Simulation summary

Compound  Symmetry  Method  Result
CdAl2SiO6  R3  r2SCAN  unit-cell volume (hexagonal axes, Z = 6) 565.4 Å³
hexagonal PtTl3  P6322  r2SCAN  unit-cell volume (8 atoms) 226.4 Å³
monoclinic C10H8Cl4N2Re  Pc  r²SCAN+rVV10  unit-cell volume 638.0 Å³; number of atoms in the cell 50; volume per atom 12.76 Å³
trigonal CdMg5Te6  P3m1  mBEEF  unit-cell volume 408.2 Å³; number of atoms in the cell 12
rhombohedral Co3Ni4Pd  R-3m  r2SCAN  unit-cell volume (hexagonal axes, 24 atoms) 270.2 Å³
tetragonal ClHgI  P-4m2  PBE+D3(BJ)  unit-cell volume 204.0 Å³; number of atoms in the cell 6
Co2Ni6Si3Ge  P3m1  PBEsol  unit-cell volume 128.9 Å³; number of formula units Z 1
MgFe2(PO4)2  P1  r²SCAN+U  unit-cell volume (Z = 1) 148.6 Å³